DFT results

At the r2SCAN level, Pd2AuGa [P4/mmm] shows an energy above hull of 19 meV/atom, a cohesive energy of 4.08 eV/atom, a states at Fermi level of 0.30 per eV per atom, an unenhanced Sommerfeld coefficient of 2.80 mJ/(mol K²), a density of 13.05 g/cm³ and a formation energy with spin-orbit coupling of -0.461 eV/atom.